Simulation summary

| Compound | Space group | Theory | Result |
|---|---|---|---|
| Al1 Bi2 Ge5 | Pm, no. 6 | r2SCAN+rVV10 | volume of the unit cell (Z = 10) 2042 Å³ |
| Sr3Al3Ge2NbO14 | P321 | SevenNet-0 (machine-learned potential) | volume of the unit cell 313.7 Å³; number of atoms in the cell 23 |